Calculated properties

With r2SCAN+rVV10, we obtain for CaAl2Te4 (space group Cccm) a shear modulus of 16.6 GPa, a Young's modulus of 42.1 GPa, a Poisson ratio of 0.27, a density of 4.56 g/cm³, a hydrostatic bulk modulus of 30.3 GPa and a universal anisotropy index of 1.9.
Calculations on a missing K atom in KCu4AsS4 (space group P21) (defect formation energy minimized over growth conditions) with r2SCAN with HSE06 band edges yield a formation energy with Fermi level in mid gap of 0.30 eV.
With HSE06, we obtain for Sr3FeNb2O9 (space group P-1) a sizes of the largest moments within atomic spheres (Fe) of 3.43 μB.
With r2SCAN+rVV10, we obtain for CaEuAsCl (space group R3m) a site moments (Eu) of 6.83 μB and a site moments (As) of -0.06 μB.